Q: What does HSE give for interstitial O (O_i) in gallium-oxygen glass (40 at.% Ga and 60 at.% O) (mean of the individual site values) (remark: this method failed its lab check; a learned potential made the glass)?
A: The effective on-site correlation energy U at charge 0 is 1.10 eV and the effective on-site correlation energy U at charge -1 is -0.69 eV.